cubic ScAg2Al in Fm-3m, no. 225; r²SCAN; TCR at 300 K: 0.36 % per K; ρ(77 K): 3.2 μΩ-cm; resistivity of a 8 nm nanowire along the most favorable of the three axes at 300 K: 29 μΩ-cm; current-weighted MFP at 300 K: 8.8 nm; τ_Drude (300 K): 12 fs; electronic thermal conductivity from the Wiedemann–Franz law at 300 K: 42 W/m·K
HfTiN2 in R-3m; r²SCAN; TCR at 300 K: 0.41 % per K; ρ(77 K): 2.4 μΩ-cm; resistivity of a 8 nm nanowire along the most favorable of the three axes at 300 K: 29 μΩ-cm; current-weighted MFP at 300 K: 3.5 nm; τ_Drude (300 K): 4.4 fs; electronic thermal conductivity from the Wiedemann–Franz law at 300 K: 33 W/m·K
Sc4NbRu5 in P4/mmm; r²SCAN; TCR at 300 K: 0.37 % per K; ρ(77 K): 0.97 μΩ-cm; resistivity of a 8 nm nanowire along the most favorable of the three axes at 300 K: 12 μΩ-cm; current-weighted MFP at 300 K: 16 nm; τ_Drude (300 K): 21 fs; electronic thermal conductivity from the Wiedemann–Franz law at 300 K: 110 W/m·K
tetragonal NbPd6Zn in P4/mmm, no. 123; r²SCAN; TCR at 300 K: 0.35 % per K; ρ(77 K): 3.2 μΩ-cm; resistivity of a 8 nm nanowire along the most favorable of the three axes at 300 K: 28 μΩ-cm; current-weighted MFP at 300 K: 16 nm; τ_Drude (300 K): 23 fs; electronic thermal conductivity from the Wiedemann–Franz law at 300 K: 41 W/m·K